DFT results

According to HSE06 with spin-orbit coupling, on the junction's k-mesh, orthorhombic K2NiP2 (Cmcm, No. 63) (plane: (0 0 1), donors: 5, acceptors: 5, bias: 0.3, permittivity: 3.2) has a calculated band gap of the junction material with spin-orbit coupling of 1.91 eV.